Formula	Space group	Theory	Remark	Result
BiSeI (bismuth selenoiodide)	No. 150	rev-vdW-DF2	-	unit cell volume 2847 Å³; number of formula units Z 26; volume per atom 36.50 Å³
Cd2 Ge1 P4 Sn1	No. 42	SG4	-	unit cell volume 750.3 Å³; number of formula units Z 4
NbNi	P4/mmm	PET-OMat-S (machine-learned potential)	-	unit cell volume (Z = 1) 28.73 Å³; volume per atom 14.36 Å³
Ca1 Hf1 Pt2 Sc1	No. 119	DFT-r2SCAN	-	unit cell volume 225.0 Å³; number of formula units Z 2
Na2ClBr	R-3m	BEEF-vdW	-	unit cell volume (hexagonal axes, 12 atoms) 304.3 Å³
CaPd4In3	Im-3m	DFT-PBE	-	unit cell volume 300.0 Å³; number of atoms in the cell 16; volume per atom 18.75 Å³
InAs (indium arsenide)	No. 205	PET-OMat-S+D3(BJ) (machine-learned potential)	-	unit cell volume 413.0 Å³; number of formula units Z 8; volume per atom 25.81 Å³
Mg2 O2 P1 Sc1	No. 139	DFT-PBEsol	-	unit cell volume (Z = 2) 161.0 Å³
InAl3N3P	Amm2	PET-OMat-S (machine-learned potential)	-	unit cell volume (Z = 2) 223.8 Å³; volume per atom 13.99 Å³
C1 V3 Zr3	No. 227	DFT-PBE	-	unit cell volume (Z = 16) 1830 Å³
Li2 Nb1 O6 Ta1	No. 148	CHGNet 0.3.0 (machine-learned potential)	-	unit cell volume (hexagonal axes) 332.4 Å³; number of atoms in the cell 30
As1 Au2 Cd2 Sb1	No. 156	DFT-PBEsol	-	unit cell volume 130.3 Å³; number of atoms in the cell 6
Co1 Hf2 Ru3 Si4	No. 21	DFT-PBE	-	unit cell volume 300.7 Å³; number of atoms in the cell 20; volume per atom 15.03 Å³
As1 B2 N1	No. 156	GFN1-xTB (tight binding)	-	unit cell volume 39.04 Å³; number of formula units Z 1
millerite (nickel(II) sulfide)	-	DFT (LDA)	-	unit cell volume (hexagonal axes, 18 atoms) 229.9 Å³
Ag1 Al7	No. 12	DFT-r2SCAN	-	unit cell volume (Z = 2) 258.4 Å³; volume per atom 16.15 Å³
Hf5 O2 P5	No. 12	SevenNet-0 (machine-learned potential)	doubtful: it relaxed to a cell whose proportions differ from the given one's by over 8%	unit cell volume 385.0 Å³; number of formula units Z 2
Ge2SiC	P-4m2	DFT (LDA)	-	unit cell volume (Z = 1) 64.01 Å³
Zn<sub>2</sub>SnO<sub>4</sub> (zinc orthostannate)	No. 62	DFT-r2SCAN	-	unit cell volume (28 atoms) 401.8 Å³
Fe4 Ga1 Ge1 Sn2	No. 107	MACE-MPA-0 (machine-learned potential)	-	unit cell volume 455.3 Å³; number of atoms in the cell 32
C<sub>16</sub>H<sub>12</sub>N<sub>2</sub>O<sub>8</sub>Zn	No. 43	r2SCAN+rVV10	-	unit cell volume (312 atoms) 3026 Å³; volume per atom 9.700 Å³
Ga1 In1 Zn1	No. 129	r2SCAN-L	-	unit cell volume (6 atoms) 119.5 Å³; volume per atom 19.91 Å³
hexagonal diamond silicon	No. 194	GFN1-xTB (tight binding)	-	unit cell volume (4 atoms) 88.12 Å³
CoNi2Au6Ga6	R3	DFT-PBEsol	-	unit cell volume (hexagonal axes) 733.0 Å³; number of formula units Z 3
Mn1 N4 U2	No. 139	DFT-r2SCAN	-	unit cell volume (Z = 2) 169.3 Å³
C1 Ge1 Si6 Sn2	No. 8	DFT-r2SCAN	-	unit cell volume 416.7 Å³; number of formula units Z 2; volume per atom 20.84 Å³
Cu7 O6 V2	No. 147	r2SCAN+U	-	unit cell volume 316.8 Å³; number of atoms in the cell 30; volume per atom 10.56 Å³
B19 WIr	Pmma	MS1	-	unit cell volume 58.50 Å³; number of atoms in the cell 4
Ba2 Mo1 Pd1 Te4	No. 2	DFT-r2SCAN	-	unit cell volume 1662 Å³; number of formula units Z 6
C	P43212	DFT-r2SCAN	-	unit cell volume (12 atoms) 67.47 Å³
Al1 Ga2 In2 Sb5	No. 20	PET-OMat-S (machine-learned potential)	-	unit cell volume 1304 Å³; number of atoms in the cell 40
Mn1 O1 Zr3	No. 63	DFT-HSE06	-	unit cell volume 320.4 Å³; number of atoms in the cell 20